{"compound": "C32H40N2S2", "space_group": "P-1, #2", "method": "r²SCAN with spin–orbit coupling", "valence-band spin splitting [meV]": 0.00, "VB spin-splitting coefficient α [eV Å]": 0.00, "spin-splitting energy ΔE (CB) [meV]": 0.00, "conduction-band spin-splitting coefficient α [eV Å]": 0.00}